Computed values

| formula | system | method | orientationally averaged effective hole mass (harmonic average) [m0] |
|---|---|---|---|
| rutile magnesium fluoride | at 6 GPa | PBEsol | 2.805 |